alpha-Al2O3 (R-3c), C on Al's site next to Ti on Al's site
functional: r2SCAN meta-GGA
binding energy (positive if they attract) (C_Al(+1) + Ti_Al(+1) → C_Al–Ti_Al(+2)): 0.57 eV